Compound & Space group & Case & Theory & Remark & Result \\
\hline
ordered Ga₀.₂Al₀.₈Sb & Imm2 & antimony monovacancy (V_Sb), 2b position, fractional coordinates 0, 0.5, 0.75 & r2SCAN+rVV10 with HSE06 band edges & further charges may be stable & free-to-bound emission linewidth at 300 K (electron capture in charge state -2) 0.19 eV \\
W3O7(PO4) & P212121 & (011) surface, ending in WO (out of WO2) over O (out of WO2) and OP & DFT-r2SCAN & - & directionally averaged tensile surface stress -1.4 N/m \\